{"formula": "Cmcm Ca3VN3 (100)/Ia-3 Lu2O3 (100)", "xc": "r2SCAN+rVV10", "ideal work of separation (W_sep) [J/m2]": 2.25, "d_min (film–substrate) [angstrom]": 2.19, "interfacial dipole energy [eV]": -0.000289}